{"compound": "SbSnTe", "space_group": "P3̄m1", "method": "r2SCAN+rVV10", "unit cell volume [Å³]": 195.3, "number of atoms in the cell": 6}
{"compound": "Ba₂CoFeO₆", "space_group": "Fm3̄m", "method": "GGA-PBEsol", "conventional cell volume (Z = 4) [Å³]": 467.9, "volume per atom [Å³]": 11.70}